Calculated properties

Compound; Symmetry; Functional; Remark; Result
La2PdSi3 (lanthanum palladium silicide); #191; hybrid DFT (HSE06); -; mean density of states in a window of roughly ±0.4 eV centred on EF 0.347 states/eV per atom
monolayer SnS on Mo(100); -; r2SCAN+rVV10; the sheet didn't stay whole; "unrelaxed W_sep 4.545 J m⁻²; height of the monolayer above the substrate surface 1.831 Å; contact work function 3.906 eV; shift of the vacuum level caused by the 2D overlayer 0.787 eV"
Sc5Zr5As6 (scandium zirconium arsenide); #38; DFT (r2SCAN); -; "elastic modulus c44 71.3 GPa; elastic modulus c55 57.5 GPa; elastic modulus c66 56.7 GPa"
Cr2GeVS6; #146; DFT (r2SCAN); -; E(VB) − E(VB−1) in the spin channel of the valence-band maximum 0.05 eV
LaYAuSi3 (lanthanum yttrium gold silicide); #69; DFT (r2SCAN); -; "gold 5d occupation number per atom 9.5; barycentre of the filled part of the Au 5d band referenced to the Fermi energy -6.10 eV; silicon 3p occupation number per atom 3.0; barycentre of the filled part of the Si 3p band referenced to the Fermi energy -3.78 eV"
PuTaO6 (plutonium tantalum oxide); #12; r2SCAN+U; -; "oxygen 2p occupation number per atom 4.5; centroid of the occupied O 2p PDOS (E_VBM = 0) -2.25 eV"
Fr2MgTe2 (francium magnesium telluride); #72; r2SCAN+rVV10; -; "convex hull distance ΔE_hull 0.0 meV per atom; ρ 5.25 g/cm³; ΔHf (incl. SOC) -1.234 eV/atom"
AgAlSeS; I212121; DFT (r2SCAN); -; "elastic modulus c11 78.0 GPa; elastic modulus c12 54.9 GPa; elastic modulus c13 53.5 GPa; elastic modulus c22 88.9 GPa; elastic modulus c23 57.8 GPa; elastic modulus c33 75.2 GPa"